Within PBE+U, RbFeGaF6 (Imma) is found to have a net moment of 0.00 μB per formula unit. Ba₂SrTeO₆ (C2/m) was studied in r2SCAN, where its magnetic moment equals 0.00 μB per formula unit. Sr₃PdIn (C2/m) was studied in r2SCAN, where its magnetic moment per formula unit equals 0.00 μB. Tl₂MgTe₂ (Ibam) was studied in r²SCAN+rVV10, where its total spin moment per formula unit equals 0.00 μB. Within r2SCAN, NaAu₃O₄ (Pm3̄n) is found to have a magnetic moment of 0.00 μB/formula unit. Within PBE, CoNiGe₂ (Pmm2) is found to have a net moment per formula unit of 0.41 μB. Within r2SCAN, Nb₃Ni (Pm3̄n) is found to have a net moment of 0.00 μB per formula unit. Within r2SCAN, Tl4WO5 (P21) is found to have a total spin moment of 0.00 μB/formula unit. CoCuGe (P4/nmm) was studied in r2SCAN, where its magnetic moment per formula unit equals 0.00 μB. Within r²SCAN+rVV10, Sr₃AlP₃ (Cmce) is found to have a net magnetic moment per formula unit of 0.00 μB. Na₂H(OH) (Pnma) was studied in PBE, where its total spin moment equals 0.00 μB/formula unit. Within LDA, HfVS₄ (P2/m) is found to have a magnetic moment per formula unit of 0.83 μB. FeTaO₄ (P2₁/c) was studied in AM05, where its total spin moment per formula unit equals 0.00 μB. Within PBEsol+SOC, Co₂Pt₈ZnCd (I4/mmm) (remark: another spin order may be lower) is found to have a magnetic moment per formula unit of 5.18 μB. Ca₂BeZn₃P₄ (P3̄m1) was studied in r2SCAN, where its net moment equals 0.00 μB/formula unit. Within HSE06+D3(BJ), CuSiSO₂ (Pmc2₁) (remark: another spin order may be lower) is found to have a magnetic moment per formula unit of 1.0 μB. Within r2SCAN, LiZnIn2P3 (I-4m2) is found to have a net magnetic moment of 0.00 μB/formula unit. Within MS-B86bl, HfCo₂Sn (Pm3̄m) (remark: doubtful; another spin order may be lower) is found to have a total spin moment of 2.00 μB/formula unit. GaAsO₄ (I4₁md) was studied in r2SCAN, where its net moment per formula unit equals 0.00 μB. Ni₂₃OsO₂₄ (P3̄m1) was studied in r²SCAN+U, where its total magnetic moment per formula unit equals 2.00 μB. Fe₂Ga (Pnma) was studied in r2SCAN, where its magnetic moment equals 5.0 μB/formula unit. Within r2SCAN, Mo₃TcC₂ (Pc) is found to have a total magnetic moment per formula unit of 0.00 μB. half-Heusler TiIrSb (F-43m) was studied in r²SCAN+rVV10, where its net magnetic moment equals 0.00 μB/formula unit. Within r2SCAN, SrZnO₂ (P4̄m2) is found to have a magnetic moment per formula unit of 0.00 μB. MnFeB₂ (Amm2) was studied in r2SCAN, where its total magnetic moment equals 4.42 μB/formula unit. Within PBEsol, FeAg2Cu (P4/mmm) (remark: another spin order may be lower) is found to have a total magnetic moment per formula unit of 2.79 μB. Within r²SCAN+rVV10, LaTl₂Bi₂ (Cmcm) is found to have a magnetic moment of 0.00 μB per formula unit. RuCoPdNi (Pmmm) was studied in PBE+D2 (remark: another spin order may be lower), where its magnetic moment equals 4.29 μB/formula unit. V₂S₃Se (P6̄m2) was studied in r²SCAN+rVV10 (remark: another spin order may be lower), where its net moment equals 1.85 μB per formula unit. Sr₂CaCu₃O₆ (P4/mmm) was studied in r²SCAN+U, where its total magnetic moment equals 0.00 μB/formula unit. Ba₃Pu₄O₁₂ (C2/m) was studied in r²SCAN+U, where its total spin moment per formula unit equals 0.00 μB. Within r2SCAN, Pd₉Be₇Al₂ (Cmmm) is found to have a magnetic moment of 0.00 μB per formula unit.